First-principles data

[PBEsol] Co3Au (Pm-3m): volume of the unit cell = 48.32 Å³, number of atoms in the cell = 4
[PBEsol] Y6As2SbBi3 (C2/m): volume of the unit cell = 664.0 Å³, number of atoms in the cell = 24
[PBE+D3(BJ)] Sc2OSeTe (R3m): volume of the unit cell (hexagonal axes) = 287.2 Å³, number of formula units Z = 3
[HSE06] BaHfBi2O8 (C2/m): volume of the unit cell = 384.0 Å³, number of atoms in the cell = 24, volume per atom = 16.00 Å³
[PET-OMat-S (machine-learned potential)] Ga2AlSb3 (Cc): volume of the unit cell = 722.2 Å³, number of formula units Z = 4
[PBE] Sn2Si3Ge5 (R3m): volume of the unit cell (hexagonal axes) = 751.9 Å³, number of formula units Z = 3
[r2SCAN+rVV10] ordered Hf2CTe0.5Se0.5 (P-6m2): volume of the unit cell (8 atoms) = 132.2 Å³, volume per atom = 16.52 Å³
[r2SCAN+rVV10] tantalum diselenide (P-3): volume of the unit cell (Z = 13) = 878.7 Å³
[PBEsol] Hf2Zr2Nb3N7 (C2/m): volume of the unit cell (Z = 2) = 311.9 Å³
[r2SCAN+rVV10] K2PtS2 (Immm): volume of the unit cell = 236.2 Å³, number of atoms in the cell = 10
[PBEsol] LaPtPb3 (I4mm): volume of the unit cell = 279.2 Å³, number of atoms in the cell = 10
[r2SCAN] Pt4Zn3In (I4/mmm): volume of the unit cell (Z = 2) = 239.8 Å³
[r2SCAN] strontium hafnate (C2/m): volume of the unit cell = 301.9 Å³, number of atoms in the cell = 20
[WC] Zn2BiI (P4/mmm): volume of the unit cell (Z = 1) = 98.37 Å³
[r2SCAN] InAlSe2 (C2/c): volume of the unit cell = 437.1 Å³, number of formula units Z = 4
[MACE-MPA-0 (machine-learned potential)] BaPbHfZrO6 (Pmmm): volume of the unit cell (Z = 1) = 149.0 Å³
[HSE06] InGaO3 (Pna21): volume of the unit cell = 477.6 Å³, number of atoms in the cell = 40
[PET-OMat-S (machine-learned potential)] ordered AlSb0.5As0.25P0.25 (P-42m): volume of the unit cell (8 atoms) = 207.7 Å³
[PET-OMat-S (machine-learned potential)] B2 AgMg (Pm-3m): volume of the unit cell = 37.06 Å³, number of atoms in the cell = 2
[AM05] ZrNbC2 (R-3m): volume of the unit cell (hexagonal axes) = 141.2 Å³, number of formula units Z = 3, volume per atom = 11.77 Å³
[r2SCAN] Sc2AuO2 (I4/mmm): volume of the unit cell (Z = 2) = 146.5 Å³, volume per atom = 14.65 Å³
[MACE-MPA-0 (machine-learned potential)] bismuth oxysulfide (I4/mmm): volume of the unit cell = 178.9 Å³, number of formula units Z = 2
[PET-OMat-S (machine-learned potential)] TlGeSbBr6 (P312): volume of the unit cell (9 atoms) = 342.8 Å³
[r2SCAN] Zr4AuGaC2 (P-6m2): volume of the unit cell = 135.9 Å³, number of atoms in the cell = 8